According to r2SCAN with HSE06 band edges, a substitutional manganese impurity at the molybdenum site (Mn_Mo) in NdMoO₄Br (space group P-1) (2i site at (0.23, 0.82, 0.13), under the growth conditions most favorable for the defect) has a defect formation enthalpy with the Fermi energy at midgap of 3.42 eV.

According to r2SCAN with HSE06 band edges, gallium on the aluminum site (Ga_Al) in Ga₃AlO₆ (space group R-3) (under the most favorable growth conditions for the defect) has a defect formation enthalpy with the Fermi energy at midgap of 0.12 eV.

At the r2SCAN with HSE06 band edges level, a native oxygen interstitial (Oᵢ) in Y₂ZnO₄ (space group C2/m) (under the most favorable growth conditions for the defect) shows a defect formation enthalpy with the Fermi energy at midgap of -0.25 eV.

According to r2SCAN+rVV10 with HSE06 band edges, mercury on the cadmium site (Hg_Cd) in HgCd₃Te₄ (space group P-43m) (under the most favorable growth conditions for the defect) has a defect formation enthalpy with the Fermi energy at midgap of 0.00 eV.

At the r2SCAN with HSE06 band edges level, Y on Ca's site in CaSe2O5 (space group Pbca) (in the growth that favours it most) shows a defect formation enthalpy with the Fermi energy at midgap of 0.60 eV.

At the r2SCAN+rVV10 with HSE06 band edges level, a substitutional fluorine impurity at the selenium site (F_Se) in B1 strontium selenide (under the most favorable growth conditions for the defect) (remark: further charges may be stable) shows a defect formation enthalpy with the Fermi energy at midgap of -0.03 eV.

According to r2SCAN with HSE06 band edges, a phosphorus-site vacancy (V_P) in SrAgP (space group P6₃/mmc) (under the most favorable growth conditions for the defect) has a defect formation enthalpy with the Fermi energy at midgap of 1.81 eV.

At the r2SCAN+rVV10 with HSE06 band edges level, a substitutional fluorine impurity at the tellurium site (F_Te) in SrCa₂Te₃ (space group Immm) (lattice site 4j, frac. coords. 0.5 0 0.17, grown under conditions where the defect forms most readily) (remark: further charges may be stable) shows a defect formation enthalpy with the Fermi energy at midgap of 0.45 eV.

At the r2SCAN+rVV10 with HSE06 band edges level, hydrogen in an interstitial position (Hᵢ) in Mg₂TeSe (space group I-42d) (under the most favorable growth conditions for the defect) shows a defect formation enthalpy with the Fermi energy at midgap of 1.97 eV.

At the r2SCAN with HSE06 band edges level, Sn vacancy in Bi12SnO20 (space group I23) (in the growth that favours it most) shows a defect formation enthalpy with the Fermi energy at midgap of 1.27 eV.

At the r2SCAN with HSE06 band edges level, an oxygen-site vacancy (V_O) in Pr₂(HPO₃)₃·H₂O (space group P2₁/c) (position 4e, fractional coordinates 0.34, 0.12, 0.8, with the crystal's decomposition phases as atomic reservoirs) (remark: further charges may be stable) shows a defect formation enthalpy with the Fermi energy at midgap of 0.36 eV.

At the r2SCAN+rVV10 with HSE06 band edges level, a substitutional sulfur impurity at the selenium site (S_Se) in AgGaP₂Se₆ (space group P-31c) (under the most favorable growth conditions for the defect) shows a defect formation enthalpy with the Fermi energy at midgap of 0.08 eV.